Compound; Symmetry; Case; Theory; Outer atoms move out from slab middle (Bi) [Å]
BiRhGeO6; P-31c; (10-10)-oriented surface, terminated by half a layer of Bi2O4, with RhGe beneath; DFT-r2SCAN; -0.11